First-principles data

neodymium orthoferrite (FeNdO3), (100)-oriented surface, terminated by 2 O, with Nd beneath, from the bulk band edges by HSE06 (remark: 4f levels left out) → surface ionisation energy 6.77 eV
Ca5In4Sn intermetallic in P4/mmm by r2SCAN → cell volume per atom 28.3 Å³/atom
Zr5Ni4Al intermetallic in P4/m by r2SCAN → electrical resistivity along the a axis at 300 K 110 uOhm cm, electrical resistivity along the c axis at 300 K 50 uOhm cm
C6H13Cl2Fe2NO11 in Cc by r²SCAN+SOC → MAE/V 0.048 MJ/m³, E_MCA 0.058 meV per magnetic atom
magnesium indium sulfide Mg2In2S5 in P-3m1, (0001)-oriented surface by r²SCAN+rVV10 → surface ionisation energy 5.98 eV
potassium lithium oxide KLiO in Cmce by MACE-MPA-0 (machine-learned potential) → cell volume per atom 15.5 Å³/atom
potassium thallium protactinium fluoride K2TlPaF8 in I-4m2 by r2SCAN → r²SCAN bandgap excluding SOC 3.45 eV
Cu6AgZn12 intermetallic in R-3 by r2SCAN → principal component of the electric field gradient at the copper site 0.61 ×10²¹ V/m², copper electric field gradient (EFG) asymmetry parameter 0.99, modulus of the copper nuclear quadrupole coupling e²Qq/h 3.23 MHz, frequency of the uppermost Cu NQR line 1.86 MHz, principal component of the electric field gradient at the silver site 0.87 ×10²¹ V/m², silver electric field gradient (EFG) asymmetry parameter 0.00
Ba3Rh in Immm by r2SCAN → bulk modulus 12 GPa
ZrHfCTe in R3m by r2SCAN → modulus of the zirconium nuclear quadrupole coupling e²Qq/h 14.7 MHz, frequency of the uppermost Zr NQR line 4.42 MHz, principal component of the electric field gradient at the carbon site 0.00 ×10²¹ V/m², principal component of the electric field gradient at the tellurium site 10.9 ×10²¹ V/m², tellurium electric field gradient (EFG) asymmetry parameter 0.00
Hg2AsO4F in C2/c, O_F defect, μi fixed by the host's decomposition phases by r²SCAN with HSE06 band edges → E_form at the VBM (q = -1) 2.93 eV
Dy2OS2 in Pnma, V_S defect, 4c site (0.4, 0.25, 0.01) by r²SCAN with HSE06 band edges (remark: further charges may be stable) → number of unpaired electrons in the +2 charge state 0.00, number of unpaired electrons in the +1 charge state 1, number of unpaired electrons in the 0 charge state 0.00